formula, symmetry, functional, result
Li2SiOS2, No. 36, DFT (r2SCAN), depth of the hole polaron level 1.33 eV; hole self-trapping energy 0.38 eV
CeHf3O8, No. 2, DFT (r2SCAN), depth of the hole polaron level 1.61 eV; hole self-trapping energy 0.45 eV; STH level depth on oxygen 1.61 eV